Calculated properties

Crystal, Space group, System, Theory, Remark, Result
CsAgZnSe2, #119, -, HSE03+SOC, -, atomic volume 27.8 A^3/atom
Tl3UBr6, #14, -, r²SCAN+U, -, formation energy per atom -1.32 eV/atom
MgGa2SnN4, Pmn21, -, HSE06, -, formation energy per atom -0.44 eV/atom
NiVO4, #74, "(001) biaxial strain, ε∥ = +2.4%, ε⊥ = 0", r²SCAN, -, mean NN distance 1.807 angstrom; smallest first-neighbour distance of nickel 1.914 angstrom; longest Ni–X distance (X = first-shell neighbor) 2.095 angstrom
Cs2RbTlF4, #10, -, r²SCAN, -, atomic volume 24.4 A^3/atom
film of In (101) on Ti2N (101), -, -, r²SCAN+rVV10, this method failed its lab check, interface separation energy 2.43 J m-2; adhesion work (no more than twice the surface energy of the metal) 1.03 J m-2; contact angle 0 degrees
WSi5C6, #156, -, r²SCAN, -, a 3.088 angstrom; c-axis lattice parameter 15.64 angstrom; crystal density 5.095 g/cm3; mean NN distance 1.897 angstrom
MnPtF6, #148, uniaxial strain ∥ [11-20]: +3%, HISS, -, theoretical electronic band gap 4.94 eV
TiHf2VO8, C222, on the lattice of TiHf2NbO8, HSEsol, -, magnetic moment per atom 0.08 Bohr magnetons per atom
ordered In0.4Ga0.6, #166, -, r²SCAN, -, theoretical electronic band gap 0.00 eV
Mg2GaVO6, #146, -, PBEsol, -, elastic tensor component C13 85.14 GPa; elastic tensor component C33 257.7 GPa; elastic tensor component C44 63.83 GPa; Poisson's ratio from the Hill-averaged bulk and shear moduli 0.304; longitudinal sound speed in the polycrystalline material 7.650 km/s; shear sound speed (polycrystalline) 4.056 km/s
N-melilite (Y2Si3O3N4), -, -, r²SCAN, -, static dielectric constant κ 13.1